crystal, space group, functional, result
MoPt12Zn3, P4/mmm, r²SCAN, "sizes of spin moments (with spin-orbit coupling, Mo) 0.39 μB; net spin moment (with spin-orbit coupling) 0.47 μB per formula unit"
Sc₁₃Hf₂, P1̄, r²SCAN, "sizes of spin moments (with spin-orbit coupling, Hf) 0.13 μB"